First-principles data

trigonal VSnS2Se2 (P-3m1), (0001) biaxial strain, ε = +1%; PBEsol+DMFT; electronic specific heat coefficient C_el/T: 30.318 mJ/(mol K²)
monoclinic NiNb (P2_1/m); PBEsol+DMFT; electronic specific heat coefficient C_el/T: 6.556 mJ/(mol K²)